MnNi3Te4 (space group P-43m) by MACE-MPA-0 (machine-learned potential) (remark: not the ground state) → unit cell volume 184.4 Å³, number of formula units Z 1
La3Pt8Au (space group R3m) by DFT-r2SCAN → unit cell volume (hexagonal axes, Z = 3) 697.0 Å³, volume per atom 19.36 Å³
Rb2HfClBr5 (space group I4mm) by PET-MAD-S 1.6 (machine-learned potential) → unit cell volume (18 atoms) 600.8 Å³, volume per atom 33.38 Å³
CsInO2 (space group R-3m) by r2SCANh → unit cell volume (hexagonal axes) 201.8 Å³, number of atoms in the cell 12
Ca2Ti (space group P2/c) by optB86b-vdW → unit cell volume (Z = 2) 178.4 Å³, volume per atom 29.74 Å³
BiNbO4 (space group P2_1) by SCAN → unit cell volume 224.6 Å³, number of formula units Z 2
BaSr2MgSb2O (space group I4mm) by DFT-r2SCAN → unit cell volume 424.9 Å³, number of formula units Z 2
TlAs4O6Br (space group P6/mmm) by vdW-DF3-opt2 → unit cell volume 220.6 Å³, number of formula units Z 1
RuNi3Ge2 (space group Pmc21) by PET-OMat-S (machine-learned potential) → unit cell volume 151.0 Å³, number of atoms in the cell 12
Al4PN3 (space group Pm-3m) by DFT-PBEsol → unit cell volume 83.24 Å³, number of atoms in the cell 8
ScTaAu8 (space group P4/m) by LAK → unit cell volume 186.8 Å³, number of formula units Z 1
LiSrCaMg2ScN4 (space group P2_1/m) by DFT-r2SCAN → unit cell volume 276.8 Å³, number of formula units Z 2
InPbTe (space group C2/m) by r2SCAN+rVV10 → unit cell volume (12 atoms) 450.7 Å³
Sr2Sn (space group Pnma) by DFT-r2SCAN → unit cell volume 459.6 Å³, number of atoms in the cell 12
Ta3Cu (space group Cmmm) by PET-OMAD-S (machine-learned potential) → unit cell volume 129.6 Å³, number of atoms in the cell 8
MoP2 (space group C2/m) by DFT (LDA) → unit cell volume 170.0 Å³, number of formula units Z 4
ScZn2SbSO5 (space group P1) by r2SCAN+rVV10 → unit cell volume (Z = 1) 123.5 Å³
Tm2NiGe3 (space group Fmmm) by DFT-PBE → unit cell volume 925.0 Å³, number of atoms in the cell 48
Hf2Te3 (space group R-3) by r2SCAN+rVV10 → unit cell volume (hexagonal axes, 30 atoms) 827.1 Å³, volume per atom 27.57 Å³
Sr2SnF6 (space group P4/nmm) by r2SCAN+rVV10 → unit cell volume (Z = 2) 279.9 Å³
NiTa4S8 (space group P-3m1) by r2SCAN+rVV10 → unit cell volume (13 atoms) 232.6 Å³
NdMg3 (space group P6_3/mmc) by DFT-PBE → unit cell volume (16 atoms) 426.1 Å³
Zr2SiGeTeSe (space group Pmm2) by DFT-PBEsol → unit cell volume 118.5 Å³, number of formula units Z 1
Sr4Cu2Zn3 (space group C2/m) by DFT-r2SCAN → unit cell volume (18 atoms) 491.0 Å³
VCdI4 (space group C2/m) by rVV10 → unit cell volume (12 atoms) 414.3 Å³
Sr4ZnMg (space group P4/mmm) by DFT-PBEsol → unit cell volume 227.5 Å³, number of formula units Z 1, volume per atom 37.92 Å³
Cs2Au2Zn2TeSe3 (space group Cm) by r2SCAN+D4 → unit cell volume (20 atoms) 602.5 Å³
As2Se3 (space group C2/m) by rev-vdW-DF2 → unit cell volume 475.3 Å³, number of formula units Z 4
In8P4As3Sb (space group P3m1) by DFT-HSE06 → unit cell volume 444.3 Å³, number of formula units Z 1
AuAgIn4 (space group P4/mmm) by HSEsol → unit cell volume (Z = 1) 138.0 Å³
SrSe15O31 (space group Pm) by r2SCAN+rVV10 → unit cell volume (Z = 1) 670.2 Å³
KY2CuS4 (space group Cmcm) by DFT-r2SCAN → unit cell volume (Z = 4) 728.0 Å³, volume per atom 22.75 Å³